Calculated properties

With r2SCAN, we obtain for BeCd₂ZnTe₄ (space group I-4) a mass density of 5.618 g/cm3, a mean NN distance of 2.583 Å, a lattice constant a of 6.255 Å, a c of 12.23 Å and an average distance from the Be site to its 4 nearest neighbors of 2.470 Å.